When monoclinic Mn₂VO₅ (#15) (gap: HSE06, wavelength: 193, period: 100, width: 30, height: 300) is calculated with r2SCAN with the gap of HSE06, with independent particles, the thin-film refractive index (n) at λ = 193 nm is 2.01 and the film extinction coefficient at 193 nm is 1.13.

We ran r2SCAN+rVV10 on BaAg2GeSe2S2 (C2) and found that its C44 is 20.9 GPa, its C55 is 12.7 GPa, its C66 is 21.2 GPa, its C15 is 1.8 GPa, its C25 is -5.7 GPa and its C35 is -2.4 GPa.